Simulation summary

P-4m2 AlInAs2(001) [zincblende (100)] on I-42d MgGeP2(001) | r²SCAN+rVV10 | minimum distance across the interface: 2.38 Å
U₂Co₃Al (P6₃/mmc) | DFT-r2SCAN | EFG Vzz (Co): -1.77 ×10²¹ V/m² | ηQ(Co): 0.43 | Co NQCC (absolute value): 18.0 MHz | highest zero-field quadrupole resonance frequency of the Co nuclei: 3.79 MHz | EFG Vzz (Al): -0.99 ×10²¹ V/m² | ηQ(Al): 0.05